the strontium rhodium tin arsenide SrRh6Sn3As (P-6m2) was studied in PET-OMAD-S (machine-learned potential), where its unit cell volume equals 191.5 Å³ and its number of atoms in the cell equals 11.
Within PET-OMAD-S (machine-learned potential), the Sr-Ca-Rh compound SrCa3Rh (Pm-3m) is found to have a cell volume (Z = 1) of 172.6 Å³.
the sodium bismuth selenide NaBiSe2 (R-3m) was studied in PET-OMAD-S (machine-learned potential), where its volume of the conventional unit cell (hexagonal axes) equals 316.8 Å³ and its number of atoms in the cell equals 12.
Within DFT (r2SCAN), the Ta-Fe-Ga compound TaFeGa5 (P4/mmm) is found to have a cell volume V (Z = 1) of 106.0 Å³.
HfCo2Al (I4/mmm) was studied in HSEsol, where its unit-cell volume (8 atoms) equals 106.8 Å³.
Nb2Pt3 (I4/mmm) was studied in optB88-vdW, where its cell volume V equals 163.5 Å³ and its number of atoms in the cell equals 10.
Within DFT (r2SCAN), the La-Pt-Au compound La3PtAu3 (C2/m) is found to have a conventional cell volume (28 atoms) of 731.1 Å³.
Within r2SCAN+U, Li2Mg3Ni2AlO8 (P-1) is found to have a conventional cell volume of 140.5 Å³ and a number of atoms in the cell of 16.
the Y-Sn compound Y4Sn3 (I-43d) was studied in DFT (r2SCAN), where its volume of the conventional unit cell (28 atoms) equals 804.4 Å³.
the cesium yttrium bromide CsY2Br7 (Cmmm) was studied in hybrid DFT (HSE06), where its cell volume V (Z = 2) equals 730.0 Å³.
the Mn-Cu-Ga compound MnCu2Ga (P4/mmm) was studied in r2SCAN-L (remark: not the ground state; doubtful: it relaxed to a cell whose proportions differ from the given one's by over 8%), where its volume of the unit cell (4 atoms) equals 51.60 Å³.
Within PET-MAD-S 1.6 (machine-learned potential), Ge6Se5Te (C2/m) is found to have a unit cell volume (Z = 2) of 569.8 Å³ and a volume per atom of 23.74 Å³.
WRuO4 (Cmmm) was studied in DFT-PBEsol, where its conventional cell volume equals 128.9 Å³ and its number of formula units Z equals 2.
Within hybrid DFT (HSE06), the scandium cobalt boride ScCo3B2 (P6/mmm) is found to have a cell volume V (6 atoms) of 59.49 Å³.
Within DFT-PBEsol, alpha-NiS is found to have a unit cell volume of 50.98 Å³ and a number of formula units Z of 2.
the In-Ag-Sn compound InAg4Sn (C2/m) was studied in DFT (r2SCAN), where its conventional cell volume equals 234.1 Å³, its number of atoms in the cell equals 12 and its volume per atom equals 19.51 Å³.
the copper telluride Cu2Te (Fm-3m) was studied in SevenNet-l3i5 (machine-learned potential), where its volume of the unit cell equals 232.2 Å³, its number of atoms in the cell equals 12 and its volume per atom equals 19.35 Å³.
Within DFT (r2SCAN), the potassium copper antimonide KCu4Sb2 (R-3m) is found to have a conventional cell volume (hexagonal axes) of 433.4 Å³ and a number of formula units Z of 3.
the lithium manganese arsenide LiMnAs (P4/nmm) was studied in PET-OMat-S (machine-learned potential), where its unit-cell volume (Z = 2) equals 94.01 Å³.
the strontium phosphide SrP3 (C2/m) was studied in hybrid DFT (HSE06), where its volume of the conventional unit cell (32 atoms) equals 711.7 Å³ and its volume per atom equals 22.24 Å³.
Si4GeC3 (P-43m) was studied in rMS-RPBEl, where its unit cell volume (Z = 1) equals 102.6 Å³.
the cesium cobalt oxide CsCoO2 (Cmce) was studied in r2SCAN+U, where its unit-cell volume (Z = 8) equals 618.6 Å³.
Within PET-MAD-S 1.6 (machine-learned potential), ZnS (P63mc) is found to have a unit cell volume of 626.5 Å³, a number of formula units Z of 16 and a volume per atom of 19.58 Å³.
ScPO3 (R3m) was studied in SevenNet-0 (machine-learned potential), where its unit cell volume (hexagonal axes, 15 atoms) equals 217.1 Å³.
Within DFT-PBEsol, the hafnium tantalum niobium carbide HfTaNbC3 (Imm2) is found to have a unit cell volume of 136.1 Å³ and a number of formula units Z of 2.
Within DFT-PBE, CuBa2O2I (C2/m) is found to have a cell volume of 654.0 Å³ and a number of atoms in the cell of 24.
ordered Ba0.5Ca0.5TiO3 (I4mm) was studied in MACE-MPA-0+D3(BJ) (machine-learned potential) (remark: doubtful: it relaxed to a cell whose proportions differ from the given one's by over 8%), where its cell volume V equals 249.4 Å³ and its number of atoms in the cell equals 20.
HfCoB3 (Cmcm) was studied in DFT (r2SCAN), where its volume of the unit cell (Z = 4) equals 181.6 Å³ and its volume per atom equals 9.080 Å³.
Within SOGGA, Sc2InBN4 (Pm) is found to have a unit cell volume (8 atoms) of 96.84 Å³.
Within r2SCAN+rVV10, Cr2I3Br3 (P1) is found to have a cell volume of 245.4 Å³ and a number of formula units Z of 1.
ordered Zr1.5Ti1.5Ir (R32) was studied in HISS, where its unit cell volume (hexagonal axes, 24 atoms) equals 423.9 Å³.
zincblende GaN was studied in PET-OMAD-S (machine-learned potential), where its volume of the conventional unit cell (8 atoms) equals 91.07 Å³.